DFT results

Experiment gives InBr3 (C2/m) a formation enthalpy of -428.9 kJ/mol, or -1.111 eV/atom (298.15 K).
Q: What does HSEsol give for InBr3 (space group C2/m)?
A: The formation energy is -0.97 eV per atom.

Q: What does r²SCAN give for orthorhombic Mg5TiO10B2 (space group Pmc2_1, no. 26)?
A: The formation energy is -2.94 eV per atom.

Task: estimate the r²SCAN result for hexagonal GaMn6YGe5 (space group P-6m2, no. 187).
Answer: formation energy -0.29 eV per atom

Q: What does SCAN+rVV10 give for Zr5Mn3 (space group P4/mmm)?
A: The formation energy is 0.04 eV per atom.

Experiment gives LiN3 (C2/m) a formation enthalpy of 10.8 kJ/mol (298 K).
Q: What does r2SCAN0 give for monoclinic LiN3 (space group C2/m, no. 12)?
A: The formation energy is -0.09 eV per atom.

Q: What does r²SCAN give for ZrMnFe (space group Amm2)?
A: The formation energy is -0.14 eV per atom.

Q: What does r2SCAN+rVV10 give for orthorhombic BiSb3 (space group Pmm2, no. 25)?
A: The formation energy is 0.01 eV per atom.

Q: What does r2SCAN+rVV10 give for orthorhombic AlIn3LiAs3Se2 (space group Imm2, no. 44)?
A: The formation energy is -0.67 eV per atom.

Q: What does PBEsol give for rhombohedral Hf2Mg3N4 (space group R-3m, no. 166)?
A: The formation energy is -1.33 eV per atom.

Task: estimate the r2SCAN+rVV10 result for rhombohedral ZrBaAs2 (space group R-3m, no. 166).
Answer: formation energy -1.34 eV per atom

Q: What does r²SCAN give for a random alloy of Sn0.967Si0.033 (space group Fd-3m)?
A: The formation energy is 0.02 eV per atom.

Q: What does r²SCAN give for monoclinic RuCaSiSe5 (space group P2_1, no. 4)?
A: The formation energy is -0.75 eV per atom.

Q: What does r2SCAN+rVV10 give for monoclinic PaNa2Sb2Se6 (space group C2/m, no. 12)?
A: The formation energy is -0.96 eV per atom.

Task: estimate the SCAN result for tetragonal Cu3AuPd2 (space group P4/mmm, no. 123) (remark: doubtful: it includes the strain energy of another functional's geometry).
Answer: formation energy -0.13 eV per atom

Q: What does r²SCAN give for monoclinic Pt3SrGe2 (space group C2/m, no. 12)?
A: The formation energy is -0.73 eV per atom.

Q: What does r²SCAN give for FeIn3 (space group P42/mnm)?
A: The formation energy is 0.06 eV per atom.